BEEF-vdW, on RPBE's structures predicts that the (100) surface plane of cubic PtSbPo [P213] (slab: large) has a ΔE_ads of H* (DFT, BEEF-vdW) of -0.02 eV, a BEEF-vdW adsorption energy of CO of -0.52 eV and a BEEF-vdW adsorption energy of H relative to that of CO of 0.50 eV.